DFT results

We ran r²SCAN on Al2Y in P6_3/mmc, #194 and found that its unit cell volume (24 atoms) is 484.6 Å³.
When C28H26Sn2 in P-1 is calculated with SevenNet-0+D3(BJ) (machine-learned potential), the unit cell volume (56 atoms) is 602.9 Å³.